Compound & Functional & Remark & Density [g/cm^3] & Young's modulus (Y) [GPa] & Average atomic coordination & Average bond length [angstrom] & Formation energy [eV per atom] \\
\hline
a-Ge0.13Si0.14Te0.61Se0.12 & r2SCAN+rVV10 & a learned potential made the glass & 4.874 & 18.081 & 2.593 & 2.581 & -0.018 \\